First-principles data

TiNi4Al5 in P4/mmm, #123 was studied in MEAM (force field) (remark: doubtful: it relaxed to a cell whose proportions differ from the given one's by over 8%), where its G_VRH equals 78.59 GPa, its aggregate Young's modulus Y (VRH) equals 201.6 GPa, its C11 equals 211.1 GPa, its C12 equals 102.9 GPa, its C13 equals 137.0 GPa and its C33 equals 223.7 GPa. Ca2YAgSe4 in P2/m, #10 was studied in PET-OMAD-S (machine-learned potential), where its G_VRH equals 27.07 GPa, its aggregate Young's modulus Y (VRH) equals 70.25 GPa, its Hill-averaged Poisson ratio equals 0.298, its longitudinal sound velocity vl (polycrystalline) equals 4.295 km/s, its polycrystalline shear wave velocity equals 2.305 km/s and its Debye temperature from elastic wave velocities equals 265.1 K. Within DFT-PBEsol, Mg2ZrRh4In in P4/mmm, #123 is found to have a G_VRH of 75.51 GPa, an aggregate Young's modulus Y (VRH) of 195.8 GPa, a C11 of 263.4 GPa, a C12 of 95.18 GPa, a C13 of 122.3 GPa and a C33 of 237.2 GPa. ZrVAg in P4/nmm was studied in PET-OMat-S (machine-learned potential), where its G_VRH equals 26.11 GPa, its aggregate Young's modulus Y (VRH) equals 72.04 GPa, its C11 equals 145.7 GPa, its C12 equals 67.14 GPa, its C13 equals 87.75 GPa and its C33 equals 121.9 GPa. Ti4MoWNi2 in P4/mmm, #123 was studied in SevenNet-l3i5 (machine-learned potential), where its G_VRH equals 50.05 GPa, its aggregate Young's modulus Y (VRH) equals 137.1 GPa, its C11 equals 258.2 GPa, its C12 equals 130.2 GPa, its C13 equals 145.0 GPa and its C33 equals 226.6 GPa. Within PET-OMAD-S+D3(BJ) (machine-learned potential), Bi4SSeTe4 in Pm, #6 is found to have a G_VRH of 24.33 GPa, an aggregate Young's modulus Y (VRH) of 62.23 GPa and a Hill-averaged Poisson ratio of 0.279. CdTa2O6 in C2/m, #12 was studied in SevenNet-l3i5 (machine-learned potential), where its G_VRH equals 43.91 GPa, its aggregate Young's modulus Y (VRH) equals 115.3 GPa, its Hill-averaged Poisson ratio equals 0.313, its longitudinal sound velocity vl (polycrystalline) equals 4.610 km/s, its polycrystalline shear wave velocity equals 2.404 km/s and its Debye temperature from elastic wave velocities equals 333.4 K. Within DFT-PBEsol, SrEu4Mg in P4/mmm, #123 (same cell size and shape as SrCa4Mg) is found to have a G_VRH of 10.82 GPa, an aggregate Young's modulus Y (VRH) of 26.12 GPa, a C11 of 26.78 GPa, a C12 of 5.47 GPa, a C13 of 12.29 GPa and a C33 of 19.82 GPa. HgCd3S2Te2 in P3m1 was studied in DFT-PBEsol, where its G_VRH equals 14.13 GPa, its aggregate Young's modulus Y (VRH) equals 38.60 GPa, its C11 equals 67.85 GPa, its C12 equals 40.02 GPa, its C13 equals 34.29 GPa and its C33 equals 80.51 GPa. CaRhAl4Si2 in P4/mmm, #123 was studied in PET-OMat-S (machine-learned potential), where its G_VRH equals 43.38 GPa, its aggregate Young's modulus Y (VRH) equals 111.7 GPa, its C11 equals 137.7 GPa, its C12 equals 53.17 GPa, its C13 equals 63.88 GPa and its C33 equals 153.2 GPa. Within PET-MAD-S 1.6 (machine-learned potential), Nb4W2Si3Ge in Imma, #74 is found to have a G_VRH of 107.5 GPa, an aggregate Young's modulus Y (VRH) of 272.4 GPa, a maximum zone-centre phonon frequency ω_max of the modelled cell of 427.8 cm⁻¹, a configurational energy (Amm2 ordering taken as zero) of 1.791 meV per atom, a Hill-averaged Poisson ratio of 0.267 and a longitudinal sound velocity vl (polycrystalline) of 5.918 km/s. Within SevenNet-0 (machine-learned potential), Ba2HgTe2F2 in P-4m2 is found to have a G_VRH of 11.95 GPa, an aggregate Young's modulus Y (VRH) of 31.90 GPa, a C11 of 51.41 GPa, a C12 of 24.37 GPa, a C13 of 25.51 GPa and a C33 of 38.78 GPa. Within HISS, AlGa3P2AsSb in Pmm2 is found to have a G_VRH of 51.84 GPa, an aggregate Young's modulus Y (VRH) of 128.2 GPa, a maximum zone-centre phonon frequency ω_max of the modelled cell of 419.4 cm⁻¹, an energy relative to the composition-weighted average of Ga4P2AsSb and Al4P2AsSb in their Pmm2 forms of -7.166 meV per atom, a Hill-averaged Poisson ratio of 0.236 and an empirically predicted hardness HV of 7.828 GPa. Within PET-MAD-S 1.6+D3(BJ) (machine-learned potential), HfPt2S3Se3 in P3m1, #156 is found to have a G_VRH of 31.13 GPa, an aggregate Young's modulus Y (VRH) of 76.04 GPa, a C11 of 149.2 GPa, a C12 of 38.05 GPa, a C13 of 18.91 GPa and a C33 of 41.65 GPa. La2Mg6SiGe in Amm2 was studied in PET-OMat-S (machine-learned potential), where its G_VRH equals 33.63 GPa, its aggregate Young's modulus Y (VRH) equals 81.44 GPa, its Hill-averaged Poisson ratio equals 0.211, its longitudinal sound velocity vl (polycrystalline) equals 5.085 km/s, its polycrystalline shear wave velocity equals 3.077 km/s and its Debye temperature from elastic wave velocities equals 348.6 K. MgPt5Al2 in I4/mmm, #139 was studied in MACE-MPA-0 (machine-learned potential), where its G_VRH equals 70.34 GPa, its aggregate Young's modulus Y (VRH) equals 185.8 GPa, its C11 equals 256.6 GPa, its C12 equals 128.7 GPa, its C13 equals 141.4 GPa and its C33 equals 218.7 GPa.